crystal  space group  functional  result
strontium zinc germanide (Sr<sub>2</sub>Zn<sub>3</sub>Ge)  No. 69  r2SCAN meta-GGA  plasma frequency 2.83 eV; rms Fermi velocity 4.27 ×10⁵ m/s; resistivity times mean free path 29.8 ×10⁻¹⁶ Ω m²; lowest plasma frequency 1.61 eV; highest plasma frequency 3.29 eV; resistivity times mean free path along best axis 22.1 ×10⁻¹⁶ Ω m²
Mg-Pt-Zn compound Mg<sub>2</sub>Pt<sub>3</sub>Zn  No. 65  r2SCAN meta-GGA  plasma frequency 6.71 eV; rms Fermi velocity 11.1 ×10⁵ m/s; resistivity times mean free path 12.8 ×10⁻¹⁶ Ω m²; lowest plasma frequency 6.14 eV; highest plasma frequency 7.67 eV; resistivity times mean free path along best axis 9.78 ×10⁻¹⁶ Ω m²
Ho-In compound Ho<sub>3</sub>In<sub>5</sub>  No. 63  r2SCAN meta-GGA  plasma frequency 3.30 eV; rms Fermi velocity 4.90 ×10⁵ m/s; resistivity times mean free path 23.7 ×10⁻¹⁶ Ω m²; lowest plasma frequency 2.84 eV; highest plasma frequency 3.56 eV; resistivity times mean free path along best axis 20.8 ×10⁻¹⁶ Ω m²
nickel palladium telluride (NiPd<sub>2</sub>Te<sub>2</sub>)  No. 72  r2SCAN meta-GGA  plasma frequency 3.57 eV; rms Fermi velocity 4.22 ×10⁵ m/s; resistivity times mean free path 17.9 ×10⁻¹⁶ Ω m²; lowest plasma frequency 3.35 eV; highest plasma frequency 3.89 eV; resistivity times mean free path along best axis 16.5 ×10⁻¹⁶ Ω m²
V-Pt-In compound V<sub>6</sub>PtIn  No. 200  r2SCAN meta-GGA  plasma frequency 2.13 eV; rms Fermi velocity 1.60 ×10⁵ m/s; resistivity times mean free path 19.6 ×10⁻¹⁶ Ω m²
Y-Co-Ga compound Y<sub>5</sub>Co<sub>5</sub>Ga  No. 63  r2SCAN meta-GGA  plasma frequency 1.74 eV; rms Fermi velocity 2.01 ×10⁵ m/s; resistivity times mean free path 38.0 ×10⁻¹⁶ Ω m²; lowest plasma frequency 0.90 eV; highest plasma frequency 2.60 eV; resistivity times mean free path along best axis 19.0 ×10⁻¹⁶ Ω m²
Ba4Bi3InO12  Im-3m  r2SCAN meta-GGA  plasma frequency 2.17 eV; rms Fermi velocity 5.55 ×10⁵ m/s; resistivity times mean free path 61.4 ×10⁻¹⁶ Ω m²
Mg-Ir-Sn compound Mg<sub>2</sub>Ir<sub>2</sub>Sn  No. 15  r2SCAN meta-GGA  plasma frequency 1.77 eV; rms Fermi velocity 3.38 ×10⁵ m/s; resistivity times mean free path 59.9 ×10⁻¹⁶ Ω m²; lowest plasma frequency 1.23 eV; highest plasma frequency 2.26 eV; resistivity times mean free path along best axis 37.3 ×10⁻¹⁶ Ω m²
Sr<sub>2</sub>Au<sub>4</sub>Ge<sub>3</sub>Bi  No. 115  r2SCAN meta-GGA  plasma frequency 4.20 eV; rms Fermi velocity 6.62 ×10⁵ m/s; resistivity times mean free path 19.7 ×10⁻¹⁶ Ω m²; lowest plasma frequency 3.91 eV; highest plasma frequency 4.34 eV; resistivity times mean free path along best axis 17.8 ×10⁻¹⁶ Ω m²
Cu-Ag-Ga compound Cu<sub>2</sub>AgGa<sub>8</sub>  No. 12  r2SCAN meta-GGA  plasma frequency 6.07 eV; rms Fermi velocity 8.39 ×10⁵ m/s; resistivity times mean free path 12.0 ×10⁻¹⁶ Ω m²; lowest plasma frequency 5.77 eV; highest plasma frequency 6.59 eV; resistivity times mean free path along best axis 10.5 ×10⁻¹⁶ Ω m²
strontium indium germanide (Sr<sub>3</sub>In<sub>4</sub>Ge<sub>4</sub>)  No. 71  r2SCAN meta-GGA  plasma frequency 3.39 eV; rms Fermi velocity 6.16 ×10⁵ m/s; resistivity times mean free path 29.4 ×10⁻¹⁶ Ω m²; lowest plasma frequency 2.54 eV; highest plasma frequency 3.96 eV; resistivity times mean free path along best axis 21.6 ×10⁻¹⁶ Ω m²
MgZr4Rh5  P4/mmm  r2SCAN meta-GGA  plasma frequency 4.63 eV; rms Fermi velocity 4.44 ×10⁵ m/s; resistivity times mean free path 10.8 ×10⁻¹⁶ Ω m²; lowest plasma frequency 2.83 eV; highest plasma frequency 5.31 eV; resistivity times mean free path along best axis 8.46 ×10⁻¹⁶ Ω m²